According to DFT (r2SCAN), ScHf2Ni9 (space group P4/mmm) has an orbital-resolved DOS at EF for Sc 3d (eV⁻¹ per Sc atom) of 0.064, an orbital-resolved DOS at EF for Hf 5d (eV⁻¹ per Hf atom) of 0.077 and an orbital-resolved DOS at EF for Ni 3d (eV⁻¹ per Ni atom) of 0.44.

At the DFT (r2SCAN) level, Mg3PtAu intermetallic (space group No. 69) shows an orbital-resolved DOS at EF for Pt 5d (eV⁻¹ per Pt atom) of 0.12 and an orbital-resolved DOS at EF for Au 5d (eV⁻¹ per Au atom) of 0.063.

At the DFT (r2SCAN) level, PrRhIn intermetallic (space group No. 189) shows an orbital-resolved DOS at EF for Pr 5d (eV⁻¹ per Pr atom) of 0.75, an orbital-resolved DOS at EF for Rh 4d (eV⁻¹ per Rh atom) of 0.54, an orbital-resolved DOS at EF for In 5s (eV⁻¹ per In atom) of 0.043 and an orbital-resolved DOS at EF for In 5p (eV⁻¹ per In atom) of 0.70.

According to DFT (r2SCAN), La2RhPt3As4 (lanthanum rhodium platinum arsenide) (space group No. 115) has an orbital-resolved DOS at EF for La 5d (eV⁻¹ per La atom) of 0.29, an orbital-resolved DOS at EF for La 4f (eV⁻¹ per La atom) of 0.057, an orbital-resolved DOS at EF for Rh 4d (eV⁻¹ per Rh atom) of 1.03, an orbital-resolved DOS at EF for Pt 5d (eV⁻¹ per Pt atom) of 0.24, an orbital-resolved DOS at EF for As 4s (eV⁻¹ per As atom) of 0.030 and an orbital-resolved DOS at EF for As 4p (eV⁻¹ per As atom) of 0.23.

According to DFT (r2SCAN), CaMg11Zn intermetallic (space group No. 12) has an orbital-resolved DOS at EF for Ca 3d (eV⁻¹ per Ca atom) of 0.77 and an orbital-resolved DOS at EF for Zn 3d (eV⁻¹ per Zn atom) of 0.004.

According to r2SCAN+rVV10, TaV2Se6 (tantalum vanadium selenide) (space group No. 12) has an orbital-resolved DOS at EF for Ta 5d (eV⁻¹ per Ta atom) of 0.21, an orbital-resolved DOS at EF for V 3d (eV⁻¹ per V atom) of 0.52 and an orbital-resolved DOS at EF for Se 4p (eV⁻¹ per Se atom) of 0.10.

At the r2SCAN+rVV10 level, La4BiAs2Se (space group P2/m) shows an orbital-resolved DOS at EF for Se 4p (eV⁻¹ per Se atom) of 0.043.

According to DFT (r2SCAN), ScFe3Ge2 (space group P6/mmm) has an orbital-resolved DOS at EF for Sc 3d (eV⁻¹ per Sc atom) of 0.33, an orbital-resolved DOS at EF for Fe 3d (eV⁻¹ per Fe atom) of 0.22, an orbital-resolved DOS at EF for Ge 4s (eV⁻¹ per Ge atom) of 0.013 and an orbital-resolved DOS at EF for Ge 4p (eV⁻¹ per Ge atom) of 0.070.

At the DFT (r2SCAN) level, MgCo3Ru3P4 (magnesium cobalt ruthenium phosphide) (space group No. 187) shows an orbital-resolved DOS at EF for Co 3d (eV⁻¹ per Co atom) of 0.96, an orbital-resolved DOS at EF for Ru 4d (eV⁻¹ per Ru atom) of 0.85 and an orbital-resolved DOS at EF for P 3p (eV⁻¹ per P atom) of 0.14.

At the DFT (r2SCAN) level, Cu4In intermetallic (space group No. 87) shows an orbital-resolved DOS at EF for Cu 3d (eV⁻¹ per Cu atom) of 0.092, an orbital-resolved DOS at EF for In 5s (eV⁻¹ per In atom) of 0.11 and an orbital-resolved DOS at EF for In 5p (eV⁻¹ per In atom) of 0.46.

According to DFT (r2SCAN), Y2Co3Ga5 intermetallic (space group No. 72) has an orbital-resolved DOS at EF for Y 4d (eV⁻¹ per Y atom) of 0.34, an orbital-resolved DOS at EF for Co 3d (eV⁻¹ per Co atom) of 0.61, an orbital-resolved DOS at EF for Ga 4s (eV⁻¹ per Ga atom) of 0.013 and an orbital-resolved DOS at EF for Ga 4p (eV⁻¹ per Ga atom) of 0.19.

According to DFT (r2SCAN), Ti2MnGe2 (space group P4/mbm) has an orbital-resolved DOS at EF for Ti 3d (eV⁻¹ per Ti atom) of 0.84, an orbital-resolved DOS at EF for Mn 3d (eV⁻¹ per Mn atom) of 0.41, an orbital-resolved DOS at EF for Ge 4s (eV⁻¹ per Ge atom) of 0.006 and an orbital-resolved DOS at EF for Ge 4p (eV⁻¹ per Ge atom) of 0.12.

At the DFT (r2SCAN) level, Pd8Pt2Sb (palladium platinum antimonide) (space group No. 12) shows an orbital-resolved DOS at EF for Pd 4d (eV⁻¹ per Pd atom) of 0.89, an orbital-resolved DOS at EF for Pt 5d (eV⁻¹ per Pt atom) of 1.46, an orbital-resolved DOS at EF for Sb 5s (eV⁻¹ per Sb atom) of 0.11 and an orbital-resolved DOS at EF for Sb 5p (eV⁻¹ per Sb atom) of 0.26.

According to DFT (r2SCAN), CaPd2Ge2 (space group P4/nmm) has an orbital-resolved DOS at EF for Ca 3d (eV⁻¹ per Ca atom) of 0.36, an orbital-resolved DOS at EF for Pd 4d (eV⁻¹ per Pd atom) of 0.29, an orbital-resolved DOS at EF for Ge 4s (eV⁻¹ per Ge atom) of 0.060 and an orbital-resolved DOS at EF for Ge 4p (eV⁻¹ per Ge atom) of 0.50.

At the DFT (r2SCAN) level, Ni4Ge3Si (space group No. 11) shows an orbital-resolved DOS at EF for Ni 3d (eV⁻¹ per Ni atom) of 0.28, an orbital-resolved DOS at EF for Ge 4s (eV⁻¹ per Ge atom) of 0.053, an orbital-resolved DOS at EF for Ge 4p (eV⁻¹ per Ge atom) of 0.19 and an orbital-resolved DOS at EF for Si 3p (eV⁻¹ per Si atom) of 0.18.

According to DFT (r2SCAN), Pd7Se2 (palladium selenide) (space group No. 14) has an orbital-resolved DOS at EF for Pd 4d (eV⁻¹ per Pd atom) of 0.41 and an orbital-resolved DOS at EF for Se 4p (eV⁻¹ per Se atom) of 0.48.

At the DFT (r2SCAN) level, Zr2CSe (space group No. 160) shows an orbital-resolved DOS at EF for Zr 4d (eV⁻¹ per Zr atom) of 0.19, an orbital-resolved DOS at EF for C 2p (eV⁻¹ per C atom) of 0.024 and an orbital-resolved DOS at EF for Se 4p (eV⁻¹ per Se atom) of 0.016.

At the DFT (r2SCAN) level, HoPd2Ge2 (holmium palladium germanide) (space group No. 139) shows an orbital-resolved DOS at EF for Ho 5d (eV⁻¹ per Ho atom) of 0.66, an orbital-resolved DOS at EF for Pd 4d (eV⁻¹ per Pd atom) of 0.35, an orbital-resolved DOS at EF for Ge 4s (eV⁻¹ per Ge atom) of 0.046 and an orbital-resolved DOS at EF for Ge 4p (eV⁻¹ per Ge atom) of 0.34.

At the DFT (r2SCAN) level, K3Ca2PtO6 (potassium calcium platinum oxide) (space group No. 12) shows an orbital-resolved DOS at EF for Ca 3d (eV⁻¹ per Ca atom) of 0.061, an orbital-resolved DOS at EF for Pt 5d (eV⁻¹ per Pt atom) of 2.27 and an orbital-resolved DOS at EF for O 2p (eV⁻¹ per O atom) of 0.59.

According to DFT (r2SCAN), β1-NdMg3 has an orbital-resolved DOS at EF for Nd 5d (eV⁻¹ per Nd atom) of 1.07.

At the DFT (r2SCAN) level, RuV3S6 (ruthenium vanadium sulfide) (space group No. 2) shows an orbital-resolved DOS at EF for Ru 4d (eV⁻¹ per Ru atom) of 0.37, an orbital-resolved DOS at EF for V 3d (eV⁻¹ per V atom) of 0.54 and an orbital-resolved DOS at EF for S 3p (eV⁻¹ per S atom) of 0.15.

According to DFT (r2SCAN), NiIr (space group Pnma) has an orbital-resolved DOS at EF for Ni 3d (eV⁻¹ per Ni atom) of 1.10 and an orbital-resolved DOS at EF for Ir 5d (eV⁻¹ per Ir atom) of 1.12.

At the DFT (r2SCAN) level, Zr5Ti intermetallic (space group No. 189) shows an orbital-resolved DOS at EF for Zr 4d (eV⁻¹ per Zr atom) of 0.52 and an orbital-resolved DOS at EF for Ti 3d (eV⁻¹ per Ti atom) of 0.68.

According to DFT (r2SCAN), Ti5Pt intermetallic (space group No. 65) has an orbital-resolved DOS at EF for Ti 3d (eV⁻¹ per Ti atom) of 0.67 and an orbital-resolved DOS at EF for Pt 5d (eV⁻¹ per Pt atom) of 0.14.

According to DFT (r2SCAN), MoMn4Ga intermetallic (space group No. 216) has an orbital-resolved DOS at EF for Mo 4d (eV⁻¹ per Mo atom) of 1.27, an orbital-resolved DOS at EF for Mn 3d (eV⁻¹ per Mn atom) of 0.89, an orbital-resolved DOS at EF for Ga 4s (eV⁻¹ per Ga atom) of 0.028 and an orbital-resolved DOS at EF for Ga 4p (eV⁻¹ per Ga atom) of 0.29.

At the r2SCAN+rVV10 level, RuSe2 (ruthenium diselenide) (space group No. 12) shows an orbital-resolved DOS at EF for Ru 4d (eV⁻¹ per Ru atom) of 0.051 and an orbital-resolved DOS at EF for Se 4p (eV⁻¹ per Se atom) of 0.037.

At the DFT (r2SCAN) level, V5Si (vanadium silicide) (space group No. 65) shows an orbital-resolved DOS at EF for V 3d (eV⁻¹ per V atom) of 0.95 and an orbital-resolved DOS at EF for Si 3p (eV⁻¹ per Si atom) of 0.11.

At the DFT (r2SCAN) level, Sc3ZnAl3Si2 (scandium zinc aluminum silicide) (space group No. 189) shows an orbital-resolved DOS at EF for Sc 3d (eV⁻¹ per Sc atom) of 0.94, an orbital-resolved DOS at EF for Zn 3d (eV⁻¹ per Zn atom) of 0.024, an orbital-resolved DOS at EF for Al 3p (eV⁻¹ per Al atom) of 0.24 and an orbital-resolved DOS at EF for Si 3p (eV⁻¹ per Si atom) of 0.22.

According to DFT (r2SCAN), CuGa2Se4 (copper gallium selenide) (space group No. 121) has an orbital-resolved DOS at EF for Cu 3d (eV⁻¹ per Cu atom) of 0.88, an orbital-resolved DOS at EF for Ga 4s (eV⁻¹ per Ga atom) of 0.008, an orbital-resolved DOS at EF for Ga 4p (eV⁻¹ per Ga atom) of 0.031 and an orbital-resolved DOS at EF for Se 4p (eV⁻¹ per Se atom) of 0.73.

At the DFT (r2SCAN) level, ZrCu6Al6 intermetallic (space group No. 71) shows an orbital-resolved DOS at EF for Zr 4d (eV⁻¹ per Zr atom) of 1.36, an orbital-resolved DOS at EF for Cu 3d (eV⁻¹ per Cu atom) of 0.091 and an orbital-resolved DOS at EF for Al 3p (eV⁻¹ per Al atom) of 0.26.

According to DFT (r2SCAN), Sc8SiSe4S3 (space group No. 166) has an orbital-resolved DOS at EF for Sc 3d (eV⁻¹ per Sc atom) of 0.79, an orbital-resolved DOS at EF for Si 3p (eV⁻¹ per Si atom) of 0.077, an orbital-resolved DOS at EF for Se 4p (eV⁻¹ per Se atom) of 0.069 and an orbital-resolved DOS at EF for S 3p (eV⁻¹ per S atom) of 0.039.

At the DFT (r2SCAN) level, AgNb3Se6 (space group P63/mcm) shows an orbital-resolved DOS at EF for Ag 4d (eV⁻¹ per Ag atom) of 0.10, an orbital-resolved DOS at EF for Nb 4d (eV⁻¹ per Nb atom) of 1.28 and an orbital-resolved DOS at EF for Se 4p (eV⁻¹ per Se atom) of 0.14.